First-principles data

Crystal, Space group, Case, Theory, Remark, Result
Co₄SnSe₈, F4̄3m, 300 K, r²SCAN, -, lattice contribution to the thermal conductivity 7.3 W/m-K; isotopically pure lattice thermal conductivity 7.4 W/m-K; lattice thermal conductivity at a crystallite size of 100 nm 3.7 W/m-K; phonon thermal diffusivity 4.0 mm²/s; C_V 1.84 MJ/(m³ K); anharmonic phonon line width in % of frequency (heat-capacity-weighted average) 0.82
MgHg₄STe₄, I4̄m2, -, r²SCAN, -, frequency of the lowest Γ-point optical mode (negative values denote imaginary frequencies) 10.34 1/cm
Hf₇B₄C₄, Immm, -, r²SCAN, -, formation energy from the elements -1.0 eV atom⁻¹
SrLaAuS3, P21/m, -, r2SCAN+rVV10, -, calculated E_g 0.5 eV
amorphous Ge₁₀Te₃₆Se₅₄, -, -, r²SCAN, a learned potential made the glass, dielectric constant κ (static) 19.224
Ba4SrTe5, R-3m, -, r2SCAN+rVV10, -, "DOS effective mass m_d* of the conduction band 0.97 m₀; effective density of states for electrons at T = 300 K 2.4e+19 per cm³; spacing of the two lowest CBs 0.38 eV; effective mass of holes 0.73 m₀; m*_DOS,h 1.2 m₀; VB effective density of states at 300 K 3.2e+19 per cm³"
Ca₃BiO₆, R3̄, -, r²SCAN, without LO-TO splitting, highest Γ-point phonon frequency 595 1/cm
Nb₃Se₄, P6₃/m, dilute Pd impurity, r²SCAN, it replaces Se; with a chemical potential of -1.76 eV for the replaced atom, solution energy E_sol (elemental solute reference) 0.67 eV